U₂Cu₄As₅ in I4/mmm
functional: DFT-r2SCAN
unit cell volume: 393.6 Å³
number of atoms in the cell: 22
volume per atom: 17.89 Å³

TlCdCl₃ in Pnma
functional: r2SCAN+rVV10
unit-cell volume (20 atoms): 529.2 Å³

rock salt MgO
functional: DFT (LDA)
volume of the unit cell: 73.36 Å³
number of formula units Z: 4
volume per atom: 9.171 Å³

Tl₂MnBr₄Cl₂ in I4/mmm
functional: PET-OMat-S (machine-learned potential)
cell volume V (18 atoms): 546.2 Å³
volume per atom: 30.34 Å³

HfTaTi₂Si₄ in Pmmm
functional: rev-vdW-DF2
volume of the conventional unit cell: 124.6 Å³
number of atoms in the cell: 8

Sc₃In₂YN₆ in Amm2
functional: SevenNet-l3i5 (machine-learned potential)
unit cell volume: 303.2 Å³
number of formula units Z: 2

GaGeSb in P-3m1
functional: DFT-r2SCAN
unit cell volume (Z = 2): 162.0 Å³

Mg3ZnSe3Te in P1
functional: DFT (LDA)
unit cell volume: 416.3 Å³
number of formula units Z: 2

PdPtS4O10 in P-1
functional: rVV10
unit cell volume: 235.6 Å³
number of atoms in the cell: 16

Tb₃Pt₄Ga₇ in C2/m
functional: DFT-r2SCAN
volume of the conventional unit cell (28 atoms): 510.2 Å³

Sn3Si11 in R3m
functional: DFT-r2SCAN
volume of the conventional unit cell (hexagonal axes, Z = 3): 966.9 Å³

Ta₂MoMn in P4/mmm
functional: DFT-r2SCAN
unit cell volume (4 atoms): 61.85 Å³